Simulation summary

ClHg2O [C2/c] was studied in r2SCAN, where its highest mode slope equals 6.6 cm-1/GPa, its highest mode Gruneisen parameter equals 0.64, its least Gruneisen parameter of modes from 50 cm-1 equals 0.17 and its bulk modulus equals 54 GPa.